C$_{12}$H$_{14}$N$_{4}$O$_{4}$Zn in #15 by r2SCAN+rVV10 → bulk interlayer spacing 5.41 Å, d$_{min}$ (interlayer, atom to atom) 2.20 Å